Computed values

r²SCAN+rVV10 gives amorphous Zr0.58Ta0.36Ti0.06Ox (remark: a learned potential made the glass; this method failed its lab check; its conductivities tend to be low) a Allen-Feldman thermal conductivity (600 K) of 1.04 W/(m K).

r2SCAN predicts that tetragonal PaCuPO [P4/nmm, #129] has a states at the Fermi level per eV per atom of its element (Pa 6d) of 0.13, a states at the Fermi level per eV per atom of its element (Pa 5f) of 1.61, a states at the Fermi level per eV per atom of its element (Cu 3d) of 0.036, a states at the Fermi level per eV per atom of its element (P 3p) of 0.055 and a states at the Fermi level per eV per atom of its element (O 2p) of 0.020.

r2SCAN predicts that monoclinic KCu3P3O8F6 [C2/c, #15] has a nearest neighbours (P–O) of 1.48 Å, a nearest neighbours (P–F) of 1.56 Å, a nearest neighbours (Cu–F) of 1.86 Å, a nearest neighbours (Cu–O) of 1.94 Å and a nearest neighbours (K–O) of 2.68 Å.

r2SCAN gives a monoclinic BaHf(PO4)2(0 0 1) slab [C2/m, #12] (outermost layer half a layer of Ba, subsurface O, from the bulk band edges) a surface ionization energy of 4.7 eV.

r2SCAN gives a cubic lithium sulfide(1 1 1) slab a surface energy of 0.4 J/m2.

r²SCAN+rVV10 predicts that Rb2HgSe2 [I4/mmm] has a volume of 41 Å³/atom.

r²SCAN+rVV10 gives trigonal Sr3(SH)4S [P-3m1, #164] an energy above hull of 57 meV/atom, a cohesive energy of 3.83 eV/atom and a density of 2.60 g/cm³.

LAK gives tetragonal KCuBi2O2Se2 [P-4m2, #115] (cell parameters taken from AgCuBi2O2Se2) (remark: doubtful) a hole mass (harmonic mean over directions) of 0.959 m_e.

r²SCAN with HSE06 band edges predicts that the YS/GaN(0001) interface (remark: this method failed its lab check) has an electron barrier of 1.52 eV and a hole barrier of 1.63 eV.

r²SCAN+U+rVV10 predicts that monoclinic Tl2CoBr2F2 [C2/m, #12] has a hole density of states mass of 1.8 m_e, an effective density of valence states at 300 K of 5.9e+19 per cm³ and a distance to the next valence band of its spin of 0.10 eV.

r2SCAN gives orthorhombic CaAg3Al2 intermetallic [Cmmm, #65] a mean Bader basin volume (Ca) of 14.5 Å³, a mean Bader basin volume (Ag) of 23.8 Å³ and a mean Bader basin volume (Al) of 15.7 Å³.

r²SCAN+rVV10 gives amorphous Ge–Te–Se (26 at.% Ge, 40 at.% Te and 34 at.% Se) (remark: a learned potential made the glass; its conductivities tend to be high) a Cahill-Pohl minimum thermal conductivity at 300 K of 0.24 W/(m K), a Cahill-Pohl minimum thermal conductivity at high temperature of 0.24 W/(m K), a longitudinal speed of sound of 2.15 km/s and a transverse speed of sound of 1.17 km/s.

r²SCAN+rVV10 predicts that monoclinic BaCa7N4 (barium calcium nitride) [P21/m, #11] has a shear modulus of 23 GPa and a Young's modulus of 58 GPa.

r2SCAN gives monoclinic BaCrTeO6 [C2, #5] an elastic constant (C46) of -22.4 GPa.

r2SCAN predicts that the 119Sn Mössbauer spectrum of monoclinic Ta5Ru6Sn intermetallic [P2/m, #10] has an isomer shift against CaSnO3 or SnO2 (Sn) of 1.21 mm/s, a quadrupole splitting (Sn) of -0.23 mm/s, a field gradient Vzz (Sn) of 2.76 ×10²¹ V/m² and a field gradient's asymmetry (Sn) of 0.20.

r²SCAN+U+rVV10 gives monoclinic Cu5Al5SiO12 [Pm, #6] a barrier to sliding of 1.99 meV/Å² and a barrier to sliding, at the harder gap if there are two of 1.99 meV/Å².